{"formula": "Na2ZnSi2O6", "sg": "Fdd2, orthorhombic", "xc": "r2SCAN", "unit cell volume [Å³]": 1126, "number of formula units Z": 8, "volume per atom [Å³]": 12.80}
{"formula": "NaZnSb", "sg": "P-6m2, hexagonal", "xc": "PBEsol", "unit-cell volume [Å³]": 80.33, "number of atoms in the cell": 3, "volume per atom [Å³]": 26.78}
{"formula": "SbGaN2", "sg": "R3m, rhombohedral", "xc": "PBEsol", "volume of the conventional unit cell (hexagonal axes, 24 atoms) [Å³]": 340.2, "volume per atom [Å³]": 14.17}
{"formula": "Sn2GeSi", "sg": "R3m, rhombohedral", "xc": "r2SCAN", "unit cell volume (hexagonal axes) [Å³]": 337.6, "number of formula units Z": 3, "volume per atom [Å³]": 28.13}
{"formula": "In3Al2As3Sb2", "sg": "R3m, rhombohedral", "xc": "PBE+D3(BJ)", "conventional cell volume (hexagonal axes) [Å³]": 873.3, "number of formula units Z": 3}
{"formula": "Ta3Nb2C5", "sg": "C2/m, monoclinic", "xc": "WC", "unit-cell volume [Å³]": 221.8, "number of atoms in the cell": 20, "volume per atom [Å³]": 11.09}
{"formula": "In2NP", "sg": "P-6m2", "xc": "LDA", "volume of the conventional unit cell (4 atoms) [Å³]": 80.27}
{"formula": "Sc2InB2N5", "sg": "R-3m", "xc": "PBEsol", "unit cell volume (hexagonal axes) [Å³]": 275.8, "number of formula units Z": 3, "volume per atom [Å³]": 9.193}
{"formula": "ZrNiPt", "sg": "Pnma, orthorhombic", "xc": "r2SCAN", "unit cell volume (Z = 4) [Å³]": 196.2}
{"formula": "Sr2NiSn2", "sg": "C2/m, monoclinic", "xc": "r2SCAN", "unit cell volume (20 atoms) [Å³]": 560.6}
{"formula": "LiBi6Se8", "sg": "R-3, rhombohedral", "xc": "PBEsol", "unit cell volume (hexagonal axes) [Å³]": 1221, "number of formula units Z": 3}
{"formula": "NiPt2", "sg": "Cmmm, orthorhombic", "xc": "r2SCAN", "remark": "doubtful: two programs disagree under PBEsol", "cell volume V [Å³]": 167.7, "number of formula units Z": 4}
{"formula": "Hf3TaC2N2", "sg": "R-3m", "xc": "PBEsol", "unit cell volume (hexagonal axes) [Å³]": 274.7, "number of atoms in the cell": 24, "volume per atom [Å³]": 11.45}
{"formula": "Ga5Al(BO3)6", "sg": "P-3", "xc": "r2SCAN", "cell volume V [Å³]": 507.6, "number of formula units Z": 2}
{"formula": "HfTi5Ga6", "sg": "Immm, orthorhombic", "xc": "SevenNet-0 (machine-learned potential)", "volume of the conventional unit cell [Å³]": 387.7, "number of atoms in the cell": 24, "volume per atom [Å³]": 16.15}
{"formula": "SrGaSiH", "sg": "P3m1", "xc": "LDA", "volume of the unit cell [Å³]": 69.72, "number of atoms in the cell": 4, "volume per atom [Å³]": 17.43}
{"formula": "eta-carbide Mo6Co6C", "xc": "PBE", "volume of the conventional unit cell (Z = 8) [Å³]": 1277}
{"formula": "PuTe3", "sg": "Cmcm, orthorhombic", "xc": "r2SCAN+rVV10", "unit cell volume (16 atoms) [Å³]": 487.7, "volume per atom [Å³]": 30.48}
{"formula": "Cd8Hg2TeS3Se6", "sg": "Pm, monoclinic", "xc": "PET-OMAD-S+D3(BJ) (machine-learned potential)", "conventional cell volume [Å³]": 536.8, "number of formula units Z": 1, "volume per atom [Å³]": 26.84}
{"formula": "BaMn2(PO4)2", "sg": "R-3, rhombohedral", "xc": "r2SCAN+U", "unit cell volume (hexagonal axes, Z = 3) [Å³]": 494.1}
{"formula": "Zr2Ta3NbN2", "sg": "P4mm, tetragonal", "xc": "PBEsol", "unit cell volume [Å³]": 120.4, "number of formula units Z": 1, "volume per atom [Å³]": 15.05}
{"formula": "ZrTe", "sg": "P4/nmm", "xc": "PBE", "conventional cell volume (4 atoms) [Å³]": 103.6}
{"formula": "Cs2Bi2O5", "sg": "P1, triclinic", "xc": "AM05", "remark": "doubtful: a reported test of magnetic order or of stability may not show what is said of it", "unit cell volume (9 atoms) [Å³]": 218.8}
{"formula": "Hf2MoC3", "sg": "P-3m1, trigonal", "xc": "r2SCAN", "cell volume V (Z = 1) [Å³]": 70.02}